First-principles data

HSE06 + spin-orbit coupling gives electrons in the conduction band of rhombohedral As1 F6 Tl1 (R-3, No. 148) a highest power factor over relaxation time (300 K) of 12 ×10¹⁰ W/(m K² s), a highest power factor over relaxation time (600 K) of 31 ×10¹⁰ W/(m K² s) and a highest power factor over relaxation time (900 K) of 50 ×10¹⁰ W/(m K² s). HISS predicts that the (11-20) surface of Sc3Zr (P-6m2) (6.5 Å film) (remark: doubtful: it includes the strain energy of another functional's geometry) has a surface energy of 1.40 J/m2. r2SCAN predicts that the (211) surface of Ta3Si2 (P4/mbm) has a work function of 4.25 eV. r²SCAN+rVV10 predicts that rhombohedral Ba1 Sc2 Sr1 Zn6 (R3m, No. 160) has a formation energy of -0.33 eV/atom. r2SCAN predicts that monoclinic Hf4 N8 Zr3 (C2/m, No. 12) has a states at Fermi level with spin-orbit coupling of 0.21 per eV per atom and a cohesive energy with spin-orbit coupling of 7.16 eV/atom. MACE-MPA-0 (machine-learned potential) gives orthorhombic Cu1 Ge1 N1 O1 (Pmmn, No. 59) (remark: doubtful: it relaxed to a cell whose proportions differ from the given one's by over 8%) a formation energy of -0.29 eV/atom. r²SCAN+U+rVV10 gives FeF4 (P21/c) a Neel temperature of 26 K, a mean field temperature of 84 K, a Curie Weiss temperature of -123 K, a magnon bandwidth of 11 meV and a fastest magnon speed of 3.6 km/s. r2SCAN gives orthorhombic LiTiO(PO4) (at 300 K) a cubic forces at classical thermal displacements percent of harmonic of 14, a four phonon percent of heat carrying phonons scattering of 15 and a tunnelling percent of conductivity of 20. HSE06 predicts that ThSi2-type YSi2 (I41/amd, No. 141) has a density of states within about 0.4 eV of the Fermi level of 0.329 states/eV per atom. r2SCAN gives interstitial C in Ni7B3 (P63mc) a binding energy of one added C atom of -2.26 eV, a volume that one added C atom takes up of 9.3 Å³ and a change of the cell's net moment with one C atom added of 0.00 μB. r2SCAN predicts that tetragonal Ni4 P4 V5 (I4/m, No. 87) has an interband ε2 (3 eV) of 16 and an interband ε2 (5 eV) of 8.6. HSE06 + spin-orbit coupling predicts that p-type carriers in monoclinic F3 In2 (C2/m, No. 12) has a Seebeck coefficient at 900 K (doping 1e+18 per cm³) of 660 μV/K, a Seebeck coefficient at 900 K (doping 1e+19 per cm³) of 462 μV/K, a Seebeck coefficient at 900 K (doping 1e+20 per cm³) of 267 μV/K and a Seebeck coefficient at 900 K (doping 1e+21 per cm³) of 91 μV/K.